| Formula | Symmetry | Case | Functional | Remark | Result |
|---|---|---|---|---|---|
| BaB₂Se₄ | Cc | Br_Se center, 4a position (0.1, 0.22, 0.53), optimal growth conditions for forming this defect | r²SCAN+rVV10 with HSE06 band edges | - | formation energy with Fermi level in mid gap 1.59 eV |
| MgAg2ZrSe4 | I-4 | - | PBEsol | - | volume 26.5 Å³/atom |
| CsEr₂Cu₃S₅ | Cmcm | - | r²SCAN shifted to the HSE06 gap | 4f levels left out | calculated onset above band gap 0.35 eV; onset of direct absorption at 10 per μm 3.13 eV; direct absorption at 589 nm 0.00 per μm; efficiency of an ideal solar cell 0.5 μm thick by direct absorption 7.8 % |
| Cu₂InSnSe₄ | I4̄2m | - | r²SCAN+rVV10 | - | colour CIELAB (L*) 60; colour CIELAB (a*) -4; colour CIELAB (b*) 2; colour CIELAB (C*) 5 |
| tungsten diselenide | P6₃/mmc | Hᵢ center | r²SCAN+rVV10, against HSE06's band edges | relaxed again to a volume 9% larger than its try's | defect's deepest level, from the nearer band edge 0.34 eV; defect's donor level, below the conduction-band bottom 0.34 eV; defect's acceptor level, above the valence-band top 1.45 eV; formation energy of interstitial H⁺ at the valence-band top 0.94 eV |
| FeInO₂Cl₂ | Pmm2 | - | r²SCAN+U+rVV10 | - | electron mass within layers 5.2 m_e; electron density of states mass 12 m_e; effective density of conduction states at 300 K 1.1e+21 per cm³; distance to the next conduction band of its spin 0.09 eV; hole mass 3.8 m_e; hole mass within layers 3.0 m_e |
| MgZnAgF5 | Cmc21 | - | PET-MAD-S 1.6 (machine-learned potential) | - | volume 12.6 Å³/atom |
| CsNa₂CuO₂ | Pnnm | - | r²SCAN shifted to the HSE06 gap | - | refractive index at long wavelengths 1.82; electronic permittivity 3.31; refractive index at 589 nm 1.88; birefringence at long wavelengths 0.028; birefringence at 589 nm 0.029; Abbe number 18 |